We ran HSE on BeOsPb (space group I4mm) and found that its cell volume V (6 atoms) is 93.94 Å³ and its volume per atom is 15.66 Å³.